Calculated properties

At the r2SCAN+rVV10 level, Ag2 Be1 Si1 Te4 (I-4, tetragonal) shows a modulus of rigidity of 20 GPa and a Young's modulus of 52 GPa.
According to r2SCAN+U, As1 Li1 Ni1 O4 (Imma, orthorhombic) has a modulus of rigidity of 79 GPa and a Young's modulus of 202 GPa.